Simulation summary

We ran r2SCAN+rVV10 on Sb8Te9 (R-3m, #166) and found that its colour CIELAB (L*) is 88, its colour CIELAB (a*) is 1, its colour CIELAB (b*) is -3 and its colour CIELAB (C*) is 3.

We ran r2SCAN, harmonic on TiGe (Pnma, #62) and found that its lowest optical phonon at Γ (negative if imaginary) by r2SCAN is 107 cm⁻¹, its highest phonon at Γ without the LO shift by r2SCAN is 303 cm⁻¹, its lowest phonon among the waves that double the cell (negative if imaginary) by r2SCAN is 76 cm⁻¹, its most imaginary phonon (negative, or 0 if there is none) by r2SCAN is 0 cm⁻¹, its top of the phonon spectrum by r2SCAN is 307 cm⁻¹ and its mean phonon frequency by r2SCAN is 210 cm⁻¹.

When CoNiMgF6 (P-31c, #163) is calculated with r2SCAN+U, the highest phonon frequency is 563 cm-1, the highest longitudinal phonon frequency at gamma is 563 cm-1, the mean phonon frequency is 298 cm-1, the Debye temperature of the mean phonon frequency is 571 K, the widest phonon gap is 0 cm-1 and the zero point energy is 55.4 meV/atom.

We ran DFT (r2SCAN) on Co3NiPt2 (C2/m, #12) and found that its mean distance from the Co site to its 12 nearest neighbours is 2.609 Å.